Simulation summary

Calculations on Zn3In2Se6 (space group R3) with the study of doping limits (r²SCAN+rVV10, against HSE06's band edges) yield an E_CBM − E_pin for n-type doping of 0.22 eV and a p-type dopability limit above the valence band edge of 0.72 eV.